Simulation summary

Within r2SCAN, SrGa [Pnma] is found to have a ΔE<sub>hull</sub> of 27 meV/atom, a cohesive energy (E<sub>coh</sub>) of 2.79 eV per atom, a DOS at the Fermi level of 0.74 per eV per atom, a bare electronic specific heat coefficient γ of 3.50 mJ/(mol K²) and a calculated density of 4.17 g/cm^3.
Within r2SCAN, Ti<sub>4</sub>VPd<sub>3</sub> [P4/mmm] is found to have a ΔE<sub>hull</sub> of 44 meV/atom, a cohesive energy (E<sub>coh</sub>) of 4.87 eV per atom, a DOS at the Fermi level of 0.92 per eV per atom, a bare electronic specific heat coefficient γ of 17.28 mJ/(mol K²) and a calculated density of 7.55 g/cm^3.
La<sub>3</sub>Ag<sub>2</sub>Si<sub>4</sub> [C2/m] was studied in r2SCAN, where its ΔE<sub>hull</sub> equals 4 meV/atom, its cohesive energy (E<sub>coh</sub>) equals 4.72 eV per atom, its DOS at the Fermi level equals 0.51 per eV per atom, its bare electronic specific heat coefficient γ equals 10.89 mJ/(mol K²) and its calculated density equals 5.97 g/cm^3.
NiMnSe<sub>2</sub> [P-4m2] was studied in r2SCAN+rVV10, where its ΔE<sub>hull</sub> equals 146 meV/atom, its cohesive energy (E<sub>coh</sub>) equals 3.94 eV per atom, its DOS at the Fermi level equals 0.55 per eV per atom, its bare electronic specific heat coefficient γ equals 5.24 mJ/(mol K²) and its calculated density equals 5.42 g/cm^3.